We ran BEEF-vdW on rhombohedral lithium bismuth niobium oxide LiBi2NbO6 in R3 and found that its unit cell volume (hexagonal axes) is 428.2 Å³ and its number of formula units Z is 3. We ran GGA-PBEsol on rhombohedral yttrium indium aluminum oxide Y2InAlO6 in R3 and found that its cell volume (hexagonal axes, 30 atoms) is 358.2 Å³. We ran HSE on Ni2CuAl in I4/mmm and found that its unit cell volume is 90.74 Å³ and its number of formula units Z is 2. We ran PBE+D3(BJ) on WMoS4 in R3m and found that its unit cell volume (hexagonal axes, 18 atoms) is 311.0 Å³ and its volume per atom is 17.28 Å³. We ran GGA-PBEsol on orthorhombic SrAgGa3 intermetallic in Fmm2 and found that its conventional cell volume is 416.6 Å³, its number of atoms in the cell is 20 and its volume per atom is 20.83 Å³. We ran r²SCAN on monoclinic tantalum nickel arsenide Ta2NiAs in P21/m and found that its unit cell volume is 121.6 Å³ and its number of atoms in the cell is 8. When V6WSn in Pm-3 is calculated with r2SCAN+SOC, the cell volume is 116.1 Å³ and the number of formula units Z is 1. We ran r²SCAN on monoclinic Pd2Pt6In intermetallic in C2/m and found that its unit cell volume (Z = 2) is 280.4 Å³.